Computed values

Compound & Space group & System & Theory & Remark & Result & experiment \\
\hline
rhombohedral Ba$_{2}$CoB$_{2}$O$_{6}$ & #166 & under biaxial strain of +3.6% in the (0001) plane & optB88-vdW & - & spin polarisation near the Fermi level -99.95 %; largest spin moment on one atom 2.596 μB & - \\
FeRuTe4 & P2/m & - & r²SCAN & - & electron density of states mass 1.8 m_e; effective density of conduction states at 300 K 6e+19 per cm³; distance to the next conduction band 0.01 eV; hole mass 0.49 m_e; hole density of states mass 0.76 m_e; effective density of valence states at 300 K 1.7e+19 per cm³ & - \\
orthorhombic intermetallic YMg$_{14}$Ni & #38 & - & r²SCAN & - & nearest neighbours (Mg–Ni) 2.73 Å; nearest neighbours (Mg–Mg) 2.88 Å; nearest neighbours (Y–Ni) 3.10 Å & - \\
rhombohedral palladium sulfide Pd$_{3}$S$_{8}$ & #148 & neutral palladium interstitial, sulfur-rich, 33 atoms/cell & GGA-PBEsol & - & formation energy 0.15 eV & - \\
tetragonal Zr$_{4}$ON & #109 & (110) facet, outermost layer half a layer of ON, subsurface 2 Zr & r²SCAN & - & surface energy 2.08 J/m² & - \\
monoclinic Cs$_{2}$AlP$_{3}$O$_{10}$ & #14 & at T = 300 K & r²SCAN & - & lattice thermal conductivity (a) 0.44 W/(m K); lattice thermal conductivity (b) 0.68 W/(m K); lattice thermal conductivity (c) 0.93 W/(m K) & - \\
rhombohedral ordered Ga$_{1.5}$Al$_{0.5}$O$_{3}$ & #148 & oxygen interstitial & HSE & - & zero phonon line (electron capture at charge +1) 3.89 eV; relaxation energy (electron capture at charge +1) 1.74 eV; emission peak if radiative (electron capture at charge +1) 2.15 eV; emission width at 300 K (electron capture at charge +1) 0.96 eV & - \\
RbTlCuCl4 & P21/m & - & r2SCAN+rVV10 & - & formation energy -1.32 eV per atom & - \\
monoclinic C$_{14}$H$_{14}$Cl$_{2}$N$_{2}$O$_{4}$Zn & #15 & - & HSE & - & computed least direct gap 4.63 eV; computed band gap with spin-orbit coupling 4.07 eV & - \\
cubic BaTe(100)/aragonite-type NdBO$_{3}$(101) & - & - & r2SCAN+rVV10 with HSE06 band edges & 4f levels left out & valence offset (film less substrate) 2.78 eV; conduction offset (film less substrate) -1.60 eV & - \\
monoclinic Pd$_{8}$SbAs$_{2}$ & #12 & - & r²SCAN & - & elastic constant (C11) 174 GPa; elastic constant (C12) 125 GPa; elastic constant (C13) 114 GPa; elastic constant (C22) 195 GPa; elastic constant (C23) 143 GPa; elastic constant (C33) 220 GPa & - \\
orthorhombic barium nickel zirconium sulfide Ba$_{2}$NiZrS$_{5}$ & #36 & at T = 600 K & r2SCAN+rVV10 & - & median speed (heat carriers along the best direction) 1.7 km/s; median lifetime (heat carriers along the best direction) 3.0 ps & - \\
monoclinic Nb$_{2}$Sb$_{2}$O$_{7}$ & #15 & NM calculation & r2SCAN+rVV10 & - & formation energy -2.26 eV per atom & - \\
trigonal CaIrTeO$_{6}$ & #163 & - & r²SCAN & - & mean Bader basin volume (Ca) 12.3 Å³; mean Bader basin volume (Ir) 12.5 Å³; mean Bader basin volume (Te) 9.0 Å³; mean Bader basin volume (O) 14.0 Å³ & - \\
trigonal manganese platinum iridium oxide MnPtIrO$_{6}$ & #163 & - & r2SCAN+U & - & resistivity times mean free path along worst axis 92.8 ×10⁻¹⁶ Ω m²; spin polarisation of current 100 % & - \\
hexagonal cobalt molybdenum arsenide CoMoAs$_{2}$ & #194 & - & MACE-MPA-0 (machine-learned potential) & - & elastic constant C44 126.3 GPa; Poisson's ratio (Hill average) 0.289; longitudinal speed of sound in a polycrystal 5.967 km/s; transverse speed of sound in a polycrystal 3.252 km/s; elastic Debye temperature 437.0 K & - \\
tetragonal Mg$_{2}$SnSiP$_{4}$ & #82 & 119Sn Mössbauer spectrum & r²SCAN & - & isomer shift against CaSnO3 or SnO2 (Sn) 1.60 mm/s; quadrupole splitting (Sn) 0.04 mm/s; field gradient Vzz (Sn) -0.52 ×10²¹ V/m²; field gradient's asymmetry (Sn) 0.00 & - \\
orthorhombic intermetallic Ca$_{3}$Rh$_{3}$Zn & #63 & - & r²SCAN & - & formation energy -0.46 eV per atom & - \\
orthorhombic manganese nitride Mn$_{2}$N & #60 & AFM, alternating (100) planes & GGA-PBEsol & - & density of states within about 0.4 eV of the Fermi level 1.305 states/eV per atom; largest spin moment on one atom 0.000 μB & Mn2N (orthorhombic, Pbcn): ordered moment = 1.6 μB (for Mn, 120 K) \\
hexagonal intermetallic Zr$_{3}$PdAu$_{2}$Al$_{3}$ & #189 & - & r²SCAN & - & absorption of a small sphere in water (400 to 700 nm) 14 μm²/μm³; absorption of a small sphere in water (700 to 1350 nm) 4.5 μm²/μm³ & - \\
tetragonal intermetallic IrPtNi$_{3}$Al$_{5}$ & #99 & (110) facet, 6.2-Å-thick slab & GGA-PBEsol & doubtful & density of states within about 0.2 eV of the Fermi level 0.429 states/eV per atom & - \\
half-Heusler YPdBi & F-43m & - & r²SCAN & - & volume 24.9 Å³ per atom & - \\
LaNiO3 & R-3c & Sr substituting for La, 1 in 8 & PBEsol+DMFT & - & largest lasting moment of a d shell in the paramagnet 0.473 μB; largest instantaneous moment of a d shell 1.319 μB & - \\
hexagonal KTaSi$_{3}$O$_{9}$ & #188 & - & r²SCAN & - & electrons per atom (filled shells, O 2p) 5.1; band centre from the valence band top (filled shells, O 2p) -2.68 eV & - \\